- monoclinic Sc<sub>2</sub>NiGe in P2<sub>1</sub>/m: DFT (r2SCAN) mean interband ε″ (800–2500 nm) 33
- tetragonal Nb<sub>14</sub>MoIn in P4/mmm: DFT (r2SCAN) mean interband ε″ (800–2500 nm) 60
- hexagonal Hf<sub>2</sub>PdP<sub>2</sub> in P6<sub>3</sub>/mmc: DFT (r2SCAN) mean interband ε″ (800–2500 nm) 33
- Zr8O2N in P-3m1: DFT (r2SCAN) mean interband ε″ (800–2500 nm) 30
- NbFe6Ge6 in P6/mmm: DFT (r2SCAN) mean interband ε″ (800–2500 nm) 34
- rhombohedral BaPtAl<sub>4</sub>Ge<sub>2</sub> in R-3m: DFT (r2SCAN) mean interband ε″ (800–2500 nm) 14
- rhombohedral PtTi<sub>3</sub>Te<sub>6</sub> in R-3: DFT (r2SCAN) mean interband ε″ (800–2500 nm) 27
- tetragonal BaRh<sub>2</sub>GeP in I4mm: DFT (r2SCAN) mean interband ε″ (800–2500 nm) 18